Computed values

- Mn2YbKO6 [#65]: DFT (r2SCAN) cell volume V 418.0 Å³, number of formula units Z 4
- CoMn6Ge [#12]: MACE-MPA-0 (machine-learned potential) cell volume V 184.6 Å³, number of formula units Z 2